| compound | space group | system | method | result |
|---|---|---|---|---|
| monoclinic SnEuF₇ | #4 | - | r2SCAN and HSE06 | elastic stiffness C11 64.1 GPa; elastic stiffness C12 31.2 GPa; elastic stiffness C13 24.6 GPa; elastic stiffness C22 49.2 GPa; elastic stiffness C23 15.3 GPa; elastic stiffness C33 129 GPa |
| cubic AlBiBa₂O₆ | #225 | n-type carriers | HSE06 with spin–orbit coupling | absolute Seebeck coefficient S(T = 900 K) at doping level N = 1e+18 cm⁻³ -425 μV K⁻¹; absolute Seebeck coefficient S(T = 900 K) at doping level N = 1e+19 cm⁻³ -234 μV K⁻¹; absolute Seebeck coefficient S(T = 900 K) at doping level N = 1e+20 cm⁻³ -86 μV K⁻¹ |